DFT results

trigonal NaAgPtCl6 [P312, trigonal]
functional: GGA-PBEsol
Voigt–Reuss–Hill shear modulus: 4.80 GPa
polycrystalline Young's modulus (Hill): 13.30 GPa
c11: 36.73 GPa
c12: 25.04 GPa
c13: 10.59 GPa